First-principles data

Q: What does rVV10 give for C6H9N3Se2 (P21)?
A: The unit-cell volume (40 atoms) is 518.0 Å³.